Simulation summary

When Cs₃K₃Te₄Se₂ (P6̄2m, hexagonal) is calculated with r2SCAN+rVV10, the distance to the convex hull is 68 meV per atom, the cohesive energy per atom is 2.74 eV/atom, the mass per unit volume is 3.67 g/cc and the energy of formation including the spin-orbit interaction is -1.028 eV/atom.
When Ba₃NpF₁₀ (Cmcm, orthorhombic) is calculated with DFT (r2SCAN), the distance to the convex hull is 0.0 meV per atom, the cohesive energy per atom is 5.54 eV/atom, the mass per unit volume is 5.94 g/cc and the energy of formation including the spin-orbit interaction is -4.163 eV/atom.